Calculated properties

crystal & symmetry & method & volume of the unit cell (hexagonal axes, 48 atoms) [Å³] \\
\hline
Cs3Rb4NaI8 & R-3m & r2SCAN+rVV10 & 2395 \\